DFT results

DFT (r2SCAN) run on La2Au6Sn (P-3m1) finished: N_5d(E_F) of La in states/(eV·La atom) = 0.79, N_4f(E_F) of La in states/(eV·La atom) = 0.094, N_5d(E_F) of Au in states/(eV·Au atom) = 0.064, N_5s(E_F) of Sn in states/(eV·Sn atom) = 0.049, N_5p(E_F) of Sn in states/(eV·Sn atom) = 0.44
DFT (r2SCAN) run on La5NiZn4 (P4/mmm) finished: N_5d(E_F) of La in states/(eV·La atom) = 1.17, N_4f(E_F) of La in states/(eV·La atom) = 0.12, N_3d(E_F) of Ni in states/(eV·Ni atom) = 0.44, N_3d(E_F) of Zn in states/(eV·Zn atom) = 0.018
DFT (r2SCAN) run on La2PdO5 (I4/m) finished: N_5d(E_F) of La in states/(eV·La atom) = 0.064, N_4f(E_F) of La in states/(eV·La atom) = 0.020, N_4d(E_F) of Pd in states/(eV·Pd atom) = 1.00, N_2p(E_F) of O in states/(eV·O atom) = 0.29
r²SCAN+rVV10 run on Y6PtTe3Se2 (C2/m) finished: N_4d(E_F) of Y in states/(eV·Y atom) = 0.70, N_5d(E_F) of Pt in states/(eV·Pt atom) = 0.12, N_5s(E_F) of Te in states/(eV·Te atom) = 0.005, N_5p(E_F) of Te in states/(eV·Te atom) = 0.088, N_4p(E_F) of Se in states/(eV·Se atom) = 0.046
DFT (r2SCAN) run on TiMnSi2 (Pbam) finished: N_3d(E_F) of Ti in states/(eV·Ti atom) = 0.51, N_3d(E_F) of Mn in states/(eV·Mn atom) = 0.50, N_3p(E_F) of Si in states/(eV·Si atom) = 0.073
DFT (r2SCAN) run on VCo3In2 (P4/mmm) finished: N_3d(E_F) of V in states/(eV·V atom) = 1.28, N_3d(E_F) of Co in states/(eV·Co atom) = 0.49, N_5s(E_F) of In in states/(eV·In atom) = 0.027, N_5p(E_F) of In in states/(eV·In atom) = 0.16
DFT (r2SCAN) run on MnPt3Ga2 (C2/m) finished: N_3d(E_F) of Mn in states/(eV·Mn atom) = 0.19, N_5d(E_F) of Pt in states/(eV·Pt atom) = 0.15, N_4s(E_F) of Ga in states/(eV·Ga atom) = 0.039, N_4p(E_F) of Ga in states/(eV·Ga atom) = 0.18
DFT (r2SCAN) run on MgInSn4 (P21/c) finished: N_5s(E_F) of In in states/(eV·In atom) = 0.12, N_5p(E_F) of In in states/(eV·In atom) = 0.30, N_5s(E_F) of Sn in states/(eV·Sn atom) = 0.086, N_5p(E_F) of Sn in states/(eV·Sn atom) = 0.43